First-principles data

With r2SCAN+rVV10, we obtain for a-C₄₃Si₃₆H₂₁ (density 2.476 g/cm³) (remark: a learned potential made the glass) a mean Z*_C of -2.07 e, a mean Z*_H of -0.13 e and a mean Z*_Si of 2.56 e.
Calculations on amorphous 59SnO₂-15.6Ga₂O₃-13.9SiO₂-11.6ZnO (mol%) with r2SCAN+rVV10 (remark: a learned potential made the glass) yield a mean Z*_Ga of 3.01 e, a mean Z*_O of -1.99 e, a mean Z*_Si of 3.40 e, a mean Z*_Sn of 4.04 e and a mean Z*_Zn of 2.23 e.
Calculations on amorphous Ti53Al47 oxide with r2SCAN+rVV10 (remark: a learned potential made the glass) yield a mean Z*_Al of 3.16 e, a mean Z*_O of -2.27 e and a mean Z*_Ti of 4.72 e.
Calculations on a-H₆.₂N₄₉.₅Si₄₄.₃ (density 2.8 g/cm³) with r2SCAN+rVV10 (remark: a learned potential made the glass) yield a mean Z*_H of -0.45 e, a mean Z*_N of -2.59 e and a mean Z*_Si of 2.94 e.
Calculations on amorphous 40.8In₂O₃-36.6SnO₂-22.5WO₃ (mol%) with r2SCAN+rVV10 (remark: a learned potential made the glass) yield a mean Z*_In of 3.41 e, a mean Z*_O of -2.12 e, a mean Z*_Sn of 4.14 e and a mean Z*_W of 5.68 e.
With r2SCAN+rVV10, we obtain for amorphous Si41B29Ca16Y14 oxide (remark: a learned potential made the glass) a mean Z*_B of 2.24 e, a mean Z*_Ca of 2.37 e, a mean Z*_O of -1.74 e, a mean Z*_Si of 3.19 e and a mean Z*_Y of 3.54 e.
With r2SCAN+rVV10, we obtain for a-Sb₃₃Ag₁₁S₃₉Te₁₇ (remark: a learned potential made the glass) a mean Z*_Ag of 1.02 e, a mean Z*_S of -2.42 e, a mean Z*_Sb of 3.40 e and a mean Z*_Te of -1.72 e.
Calculations on amorphous 53.8Al₂O₃-38.5SiO₂-7.7ZrO₂ (mol%) with r2SCAN+rVV10 (remark: a learned potential made the glass) yield a mean Z*_Al of 2.78 e, a mean Z*_O of -1.79 e, a mean Z*_Si of 3.20 e and a mean Z*_Zr of 4.33 e.
With r2SCAN+rVV10, we obtain for a-Si₂₄Se₅₀Te₂₆ (remark: a learned potential made the glass) a mean Z*_Se of -1.19 e, a mean Z*_Si of 2.31 e and a mean Z*_Te of 0.18 e.
With r2SCAN+rVV10, we obtain for amorphous 40.2In₂O₃-34.6Ga₂O₃-12.1Al₂O₃-13.1ZnO (mol%) (remark: a learned potential made the glass) a mean Z*_Al of 2.81 e, a mean Z*_Ga of 2.94 e, a mean Z*_In of 3.23 e, a mean Z*_O of -2.04 e and a mean Z*_Zn of 2.10 e.
With r2SCAN+rVV10, we obtain for a-Sb₂₂Ge₂₀Se₅₈ (remark: a learned potential made the glass) a mean Z*_Ge of 2.42 e, a mean Z*_Sb of 2.56 e and a mean Z*_Se of -1.80 e.
Calculations on amorphous 66.7SiO₂-19.3K₂O-14Na₂O (mol%) with r2SCAN+rVV10 (remark: a learned potential made the glass) yield a mean Z*_K of 1.15 e, a mean Z*_Na of 1.03 e, a mean Z*_O of -1.60 e and a mean Z*_Si of 2.90 e.
With r2SCAN+rVV10, we obtain for amorphous 39.9Al₂O₃-50.3SiO₂-9.8MgO (mol%) (remark: a learned potential made the glass) a mean Z*_Al of 2.74 e, a mean Z*_Mg of 2.07 e, a mean Z*_O of -1.73 e and a mean Z*_Si of 3.17 e.
With r2SCAN+rVV10, we obtain for a-Al₀.₆₃Hf₀.₁₅Zr₀.₁₅Y₀.₀₇O₀.₈₂₅N₀.₅₅ (remark: a learned potential made the glass) a mean Z*_Al of 2.74 e, a mean Z*_Hf of 4.46 e, a mean Z*_N of -2.68 e, a mean Z*_O of -2.26 e, a mean Z*_Y of 3.80 e and a mean Z*_Zr of 4.56 e.
With r2SCAN+rVV10, we obtain for amorphous Al54K25Si16Sr5 oxide (remark: a learned potential made the glass) a mean Z*_Al of 2.47 e, a mean Z*_K of 1.17 e, a mean Z*_O of -1.70 e, a mean Z*_Si of 2.98 e and a mean Z*_Sr of 2.35 e.
With r2SCAN+rVV10, we obtain for amorphous 55.1HfO₂-32.6ZrO₂-12.4Al₂O₃ (mol%) (remark: a learned potential made the glass) a mean Z*_Al of 2.99 e, a mean Z*_Hf of 4.92 e, a mean Z*_O of -2.40 e and a mean Z*_Zr of 5.05 e.